DFT results

formula  symmetry  functional  remark  result
InCoNi  P6₃/mmc  RPBE  doubtful  cell volume V (6 atoms) 89.85 Å³
SnPbC₂  P3m1  DFT (r2SCAN)  -  cell volume V (Z = 2) 138.1 Å³